First-principles data

When CaLa2Mg (Immm) is calculated with r2SCAN, the principal component of the electric field gradient at the calcium site is 1.67 ×10²¹ V/m², the asymmetry parameter of the electric field gradient at Ca is 0.95, the size of the Ca NMR quadrupolar coupling C_Q is 1.65 MHz, the highest Ca NQR frequency is 0.319 MHz, the principal component of the electric field gradient at the lanthanum site is -15.6 ×10²¹ V/m² and the asymmetry parameter of the electric field gradient at La is 0.85.